First-principles data

| formula | space group | functional | result |
|---|---|---|---|
| NaBaCe2(CO3)4F | P63/mmc | r2SCAN+U | root-mean-square displacement of Na along one axis at 0 K 0.069 Å; root-mean-square displacement of Ba along one axis at 0 K 0.040 Å; root-mean-square displacement of Ce along one axis at 0 K 0.034 Å; root-mean-square displacement of C along one axis at 0 K 0.052 Å; root-mean-square displacement of O along one axis at 0 K 0.065 Å; root-mean-square displacement of F along one axis at 0 K 0.086 Å |
| Dy2Zn(SO4)2(TeO3)2 | P-1 | DFT (r2SCAN) | root-mean-square displacement of Dy along one axis at 0 K 0.032 Å; root-mean-square displacement of Zn along one axis at 0 K 0.043 Å; root-mean-square displacement of Te along one axis at 0 K 0.034 Å; root-mean-square displacement of S along one axis at 0 K 0.042 Å; root-mean-square displacement of O along one axis at 0 K 0.061 Å |
| Cs2LiTlCl6 | Fm-3m | r2SCAN+rVV10 | root-mean-square displacement of Cs along one axis at 0 K 0.050 Å; root-mean-square displacement of Li along one axis at 0 K 0.115 Å; root-mean-square displacement of Tl along one axis at 0 K 0.036 Å; root-mean-square displacement of Cl along one axis at 0 K 0.066 Å |
| Cu5Ge | Cmmm | DFT (r2SCAN) | root-mean-square displacement of Cu along one axis at 0 K 0.044 Å; root-mean-square displacement of Ge along one axis at 0 K 0.042 Å |
| SrPdGa3 | Cmcm | DFT (r2SCAN) | root-mean-square displacement of Sr along one axis at 0 K 0.042 Å; root-mean-square displacement of Pd along one axis at 0 K 0.040 Å; root-mean-square displacement of Ga along one axis at 0 K 0.045 Å |
| eta-Zn2Mg | P63/mmc | DFT (r2SCAN) | root-mean-square displacement of Mg along one axis at 0 K 0.062 Å; root-mean-square displacement of Zn along one axis at 0 K 0.047 Å |
| Ho2CuB4O10 | P21/c | DFT (r2SCAN) | root-mean-square displacement of Ho along one axis at 0 K 0.029 Å; root-mean-square displacement of Cu along one axis at 0 K 0.039 Å; root-mean-square displacement of B along one axis at 0 K 0.049 Å; root-mean-square displacement of O along one axis at 0 K 0.049 Å |
| PtSiSb | P21/c | DFT (r2SCAN) | root-mean-square displacement of Pt along one axis at 0 K 0.028 Å; root-mean-square displacement of Si along one axis at 0 K 0.046 Å; root-mean-square displacement of Sb along one axis at 0 K 0.033 Å |
| Al2Zn2Ca | I4/mmm | DFT (r2SCAN) | root-mean-square displacement of Ca along one axis at 0 K 0.053 Å; root-mean-square displacement of Zn along one axis at 0 K 0.046 Å; root-mean-square displacement of Al along one axis at 0 K 0.055 Å |
| Sm2OS2 | P21/c | DFT (r2SCAN) | root-mean-square displacement of Sm along one axis at 0 K 0.033 Å; root-mean-square displacement of O along one axis at 0 K 0.054 Å; root-mean-square displacement of S along one axis at 0 K 0.051 Å |
| dravite tourmaline NaMg3Al6Si6O31B3H4 | - | DFT (r2SCAN) | root-mean-square displacement of Na along one axis at 0 K 0.072 Å; root-mean-square displacement of Mg along one axis at 0 K 0.049 Å; root-mean-square displacement of Al along one axis at 0 K 0.043 Å; root-mean-square displacement of H along one axis at 0 K 0.148 Å; root-mean-square displacement of Si along one axis at 0 K 0.039 Å; root-mean-square displacement of B along one axis at 0 K 0.050 Å |
| Mg2Te3O8 | C2/c | DFT (r2SCAN) | root-mean-square displacement of Mg along one axis at 0 K 0.052 Å; root-mean-square displacement of Te along one axis at 0 K 0.034 Å; root-mean-square displacement of O along one axis at 0 K 0.059 Å |